DFT results

formula	symmetry	case	functional	result
OsSb2	Pnnm	-	r2SCAN	lattice vibrational entropy at 50 K 8.7 J/(mol K); lattice vibrational entropy at 100 K 33.6 J/(mol K); lattice vibrational entropy at 200 K 75.0 J/(mol K); lattice vibrational entropy at 298 K 102.6 J/(mol K); lattice vibrational entropy at 600 K 153.6 J/(mol K); lattice vibrational entropy at 1000 K 191.4 J/(mol K)
orthorhombic Bi<sub>2</sub>PdSn	Cmmm	in the unit cell of PdSnSb<sub>2</sub>	PBEsol+DMFT	γ<sub>el</sub> 5.072 mJ/(mol K²)